{"formula": "Sr4Zr3TiO12", "sg": "P-1", "xc": "r²SCAN+rVV10", "volume of the conventional unit cell [Å³]": 266.0, "number of atoms in the cell": 20}